| Compound | Symmetry | Method | Remark | Result |
|---|---|---|---|---|
| iridium trifluoride (0001)/boron arsenide (110) | - | r2SCAN+rVV10 with HSE06 band edges | - | VBO (IrF3 − BAs) -0.86 eV; CBO (IrF3 − BAs) 0.62 eV |
| ErTlS2 | R-3m, No. 166 | r2SCAN+SOC | - | undoped electrical conductivity over relaxation time along the a axis at 900 K 0.00046 ×10¹⁸ per Ω m s; σ_c/τ (undoped, 900 K) 0.0010 ×10¹⁸ per Ω m s |
| Zr2AgS4 | Fd-3m, No. 227 | r2SCAN meta-GGA | - | elastic shear modulus 20.3 GPa; Young modulus 56.2 GPa; Poisson's ratio σ 0.39; density 4.51 g/cm³; incompressibility K 81.7 GPa; universal anisotropic index 0.28 |
| Sn2Au6Sr | P4/mmm, No. 123 | r2SCAN meta-GGA | - | real permittivity ε′ at 633 nm 0.03; imaginary part of the dielectric constant at a wavelength of 633 nm 24 |
| LaCo2AlC | Cmcm | r2SCAN meta-GGA | - | ħω_p 2.23 eV; rms electron group velocity at E_F 2.31 ×10⁵ m/s; interconnect figure of merit ρλ 24.9 ×10⁻¹⁶ Ω m²; ħω_p,min 1.70 eV; maximum Drude plasma frequency 2.81 eV; ρ_0λ along the best axis 16.4 ×10⁻¹⁶ Ω m² |
| Ru5NiSc6 | Immm, No. 71 | r2SCAN meta-GGA | - | stiffness coefficient c44 48.5 GPa; stiffness coefficient c55 86.3 GPa; stiffness coefficient c66 48.8 GPa |
| CoZnCa3O6 | C2/c, No. 15 | r2SCAN+U | the magnetic order is undecided | maximum local magnetic moment 2.30 Bohr magnetons; saturation magnetization 0.27 T; energy of the lowest non-ferromagnetic order relative to the ferromagnetic state 0.0 meV per magnetic atom |
| In3Ti2 | P4/m, No. 83 | r2SCAN meta-GGA | - | magnetization M 0.00 Bohr magnetons per atom |